Calculations on L12 TaRh3 in Pm-3m with PBEsol yield a cell volume V of 56.89 Å³ and a number of formula units Z of 1. Calculations on Ir3RuO8 in R-3, no. 148 with PBEsol yield a conventional cell volume (hexagonal axes) of 343.5 Å³ and a number of formula units Z of 3. Calculations on LuZn2Ga2 in I4/mmm with r²SCAN yield a unit cell volume (Z = 2) of 173.4 Å³. With r²SCAN, we obtain for Ti5Co6Cu in Immm, no. 71 a cell volume V of 297.9 Å³ and a number of formula units Z of 2.